When La2MnO4 (Cmce, No. 64) is calculated with DFT-r2SCAN, the magnetic moment is 0.00 μB per atom. We ran DFT-HSE06 on KClF4 (I4/mcm) and found that its magnetic moment is 0.00 μB per atom. We ran DFT-HSE06 on K2NiF5 (P4/mmm, No. 123) and found that its magnetic moment is 0.00 μB per atom. We ran DFT-r2SCAN on YTe2 (P4/nmm, No. 129) and found that its magnetic moment is 0.00 μB per atom.